First-principles data

r2SCAN+rVV10 run on (Al2O3)0.695(HfO2)0.305 glass (remark: a learned potential made the glass) finished: vibrational entropy at 300 K = 1.73 k_B per atom, ZPVE = 86.6 meV per atom
r2SCAN run on Rb4NaMg3F12 [Im-3m, No. 229] finished: energy above the hull (EAH) = 25 meV per atom, atomisation energy per atom = 4.22 eV/atom, N(E_F) = 0.66 per eV per atom, Sommerfeld parameter γ from the bare DOS at E_F = 31.0 mJ/(mol K²), ρ = 3.88 g/cm^3
r2SCAN run on MgTiPdAu [F-43m, No. 216] finished: energy above the hull (EAH) = 54 meV per atom, atomisation energy per atom = 4.03 eV/atom, N(E_F) = 0.76 per eV per atom, Sommerfeld parameter γ from the bare DOS at E_F = 7.16 mJ/(mol K²), ρ = 9.52 g/cm^3, formation energy per atom including spin-orbit coupling = -0.569 eV/atom
r2SCAN+U run on Ca2AgCoF8 [Cmmm, No. 65] finished: energy above the hull (EAH) = 58 meV per atom, N(E_F) = 0.14 per eV per atom, Sommerfeld parameter γ from the bare DOS at E_F = 4.0 mJ/(mol K²), ρ = 3.81 g/cm^3
r2SCAN+rVV10 run on Si0.53Al0.47O1.177N0.392 glass (remark: a learned potential made the glass) finished: vibrational entropy at 300 K = 1.52 k_B per atom, ZPVE = 100 meV per atom
PBEsol run on HfS2 [Fd-3m, No. 227] finished: linear CTE α_avg (300 K) = 9.504 ppm/°C, macroscopic Grüneisen parameter at 300 K = 0.770, molar heat capacity at constant pressure and 300 K = 68.31 J/(mol K), entropy at 298.15 K = 90.09 J/(mol K)
PBEsol+DMFT run on half-Heusler MgNiSb [F-43m, No. 216] finished: Sommerfeld coefficient γ = 4.023 mJ/(mol K²)
r2SCAN run on SrMg11Au [C2/m, No. 12] finished: energy above the hull (EAH) = 24 meV per atom, atomisation energy per atom = 2.00 eV/atom, N(E_F) = 0.48 per eV per atom, Sommerfeld parameter γ from the bare DOS at E_F = 14.7 mJ/(mol K²), ρ = 2.99 g/cm^3, formation energy per atom including spin-orbit coupling = -0.150 eV/atom
PBEsol+DMFT run on Ta5NbC4 [P4/m, No. 83], P = 1.5 GPa finished: Sommerfeld coefficient γ = 10.87 mJ/(mol K²)
r2SCAN run on HfTiMn2 [P4/mmm] finished: energy above the hull (EAH) = 78 meV per atom, atomisation energy per atom = 4.44 eV/atom, N(E_F) = 1.12 per eV per atom, Sommerfeld parameter γ from the bare DOS at E_F = 10.56 mJ/(mol K²), ρ = 8.53 g/cm^3, formation energy per atom including spin-orbit coupling = -0.072 eV/atom
PBEsol+DMFT run on TiWTaC3 [P3m1, No. 156] finished: Sommerfeld coefficient γ = 5.118 mJ/(mol K²)
r2SCAN run on glassy Ni78Hf22 (at.%) (remark: a learned potential made the glass; some cells are partly ordered) finished: vibrational entropy at 300 K = 4.03 k_B per atom, ZPVE = 32.0 meV per atom
PBEsol+DMFT run on NiOBr [Pmmn], on the lattice of TiOBr finished: Sommerfeld coefficient γ = 19.773 mJ/(mol K²)
PBEsol+DMFT run on V3Cr2 [Fmmm, No. 69] finished: Sommerfeld coefficient γ = 17.595 mJ/(mol K²)
PBEsol+DMFT run on Cu3Au-type TiPt3 finished: Sommerfeld coefficient γ = 3.104 mJ/(mol K²)
r2SCAN+rVV10, harmonic run on NOCl [P2_1/c, No. 14] finished: first phonon band gap edge ratio from r2SCAN (upper/lower, 1 when there is no gap) = 1.14, zero-point energy E_ZP from r2SCAN phonons = 71.8 meV per atom, r²SCAN-calculated S_vib at 298 K = 97.2 J/(mol K)
PBEsol run on HfZrB2 [P4/mmm, No. 123] finished: entropy at 298.15 K = 86.32 J/(mol K)
PBEsol+DMFT at 600 K with a fixed double counting run on PrCoSi [P4/nmm, No. 129] (remark: 4f levels left out) finished: magnetic-ion PDOS normalized to the total DOS at the poorer DMFT gap edge (0 when the gap is absent or determined by a wide band) = 0.00 %, electronic heat capacity coefficient by DMFT = 11.04 mJ/(mol K²)
r2SCAN with the coupling to phonons run on Al finished: γ (r2SCAN, with SOC correction if any) = 1.23 mJ/(mol K²); vs observed: Sommerfeld coefficient 1.35 mJ/(mol K²) (face-centered cubic)
r2SCAN run on CsCl-type LaIn finished: energy above the hull (EAH) = 19 meV per atom, atomisation energy per atom = 3.81 eV/atom, N(E_F) = 0.42 per eV per atom, Sommerfeld parameter γ from the bare DOS at E_F = 2.00 mJ/(mol K²), ρ = 6.80 g/cm^3
r2SCAN run on CoCrN2 [R3m, No. 160] finished: energy above the hull (EAH) = 125 meV per atom, atomisation energy per atom = 4.76 eV/atom, N(E_F) = 0.44 per eV per atom, Sommerfeld parameter γ from the bare DOS at E_F = 4.16 mJ/(mol K²), ρ = 5.61 g/cm^3
r2SCAN run on Sc8OSe4S3 [R-3m, No. 166] finished: energy above the hull (EAH) = 121 meV per atom, atomisation energy per atom = 5.40 eV/atom, N(E_F) = 0.37 per eV per atom, Sommerfeld parameter γ from the bare DOS at E_F = 13.9 mJ/(mol K²), ρ = 4.50 g/cm^3
r2SCAN run on Ca2Ir2Zn3In [Cm, No. 8] finished: energy above the hull (EAH) = 68 meV per atom, atomisation energy per atom = 3.57 eV/atom, N(E_F) = 0.39 per eV per atom, Sommerfeld parameter γ from the bare DOS at E_F = 7.28 mJ/(mol K²), ρ = 8.11 g/cm^3, formation energy per atom including spin-orbit coupling = -0.402 eV/atom
r2SCAN, harmonic, at constant volume run on Cu18Sc17AlO36 [P-3m1, No. 164], element: Al finished: constant-volume heat capacity at 298 K (r2SCAN, harmonic approximation) = 1397 J/(mol K)